DFT results

Crystal, Space group, Method, Remark, Result
CoIn₅Y, P4/mmm, r2SCAN meta-GGA, -, magnetic moment 0.00 μB/formula unit
CrRuSbO7, P-1, r2SCAN+U+rVV10, the magnetic order is undecided, total magnetic moment per formula unit 0.00 μB
B₂Co₃Li, P6/mmm, r2SCAN meta-GGA, -, magnetic moment 0.00 μB/formula unit
LaMn₉P₄, I4/mcm, DFT (PBE), another spin order may be lower, net magnetic moment 1.46 μB/formula unit
CSc₃Zn, R-3c, r2SCAN meta-GGA, -, total magnetic moment 0.00 μB/formula unit
Ca₃CuO₆V, C2/c, r2SCAN meta-GGA, another spin order may be lower, net magnetic moment per f.u. 2.00 μ_B
AgIPb₄Te₄, I4/m, r2SCAN+rVV10, -, net magnetic moment 0.00 μB/formula unit
Al₂Te₆Zn₃, Cm, HSEsol, -, net magnetic moment 0.00 μB/formula unit
BaMg₄Si₂, P4₂/mnm, r2SCAN meta-GGA, -, total magnetic moment 0.00 μB/formula unit
BiO₄Pt₂, P-1, r2SCAN meta-GGA, the magnetic order is undecided, magnetic moment 0.00 μB per formula unit
B₂MnV₂, P4/mbm, r2SCAN meta-GGA, -, net magnetic moment per f.u. 0.00 μ_B
CoFePt₂, I-4m2, DFT (PBEsol), -, net magnetic moment 5.33 μB/formula unit
ClCoIO₂Sr₂, I4mm, HSE06 hybrid DFT, another spin order may be lower, net magnetic moment 3.00 μB/formula unit
lanthanum dititanate pyrochlore, -, r2SCAN meta-GGA, -, total spin moment 0.00 μB per formula unit
CSiSnTi, R3m, DFT (PBE), -, magnetic moment per formula unit 0.29 μB
CaO₂Tl₄, P-3m1, r2SCAN meta-GGA, -, magnetic moment per formula unit 0.00 μB
AuPd₃S₄, Pmmm, r2SCAN meta-GGA, -, total spin moment per formula unit 0.00 μB
wurtzite aluminium nitride, -, r2SCAN+rVV10, -, total spin moment per formula unit 0.00 μB
GdHf3Ti8O23Cl, P1, r2SCAN meta-GGA, the magnetic order is undecided, magnetic moment per formula unit 7.00 μB
Ga₅Re₄Si₃, P4mm, r2SCAN meta-GGA, -, total magnetic moment per formula unit 0.00 μB
CdCr8Ge3S16, P-4m2, r2SCAN meta-GGA, -, magnetic moment 24.00 μB per formula unit
Li₂MgTl, Fm-3m, DFT (PBE), -, total magnetic moment 0.00 μB per formula unit
L12 Ni₃Pt, -, DFT (PBEsol), -, total magnetic moment per formula unit 2.38 μB
BaN₃NbSn, Cc, r2SCAN meta-GGA, -, total magnetic moment 0.00 μB per formula unit
Tl2CoNp3O12, P-1, r2SCAN+U, -, total spin moment 6.00 μB per formula unit
BaCaMnO₄, I4mm, r2SCAN meta-GGA, -, total spin moment per formula unit 0.00 μB
AlO₅Sr₂Y, Pbcm, r2SCAN meta-GGA, -, magnetic moment 0.00 μB/formula unit
half-Heusler LiZnAs, F-43m, r2SCAN meta-GGA, -, magnetic moment 0.00 μB/formula unit
CrP₄Ti₃, P2/m, HISS, not the ground state, total magnetic moment per formula unit 3.93 μB
CrRu, Pm-3m, DFT (PBEsol), other calculations of this phase find no net moment, net magnetic moment per f.u. 1.80 μ_B
Li₃Lu₃O₁₂Te₂, P1, HSE06 hybrid DFT, -, magnetic moment per formula unit 0.00 μB
TaNb3O6, R-3, r2SCAN meta-GGA, -, total magnetic moment 0.00 μB per formula unit